compound, symmetry, theory, Ga-site Vzz [×10²¹ V/m²], Ga-site field-gradient asymmetry parameter, unsigned quadrupole coupling constant (QCC) of Ga [MHz], highest zero-field quadrupole resonance frequency of the Ga nuclei [MHz]
Cs3GaSe3, C2/m, r²SCAN+rVV10, 5.40, 0.58, 22.3, 11.8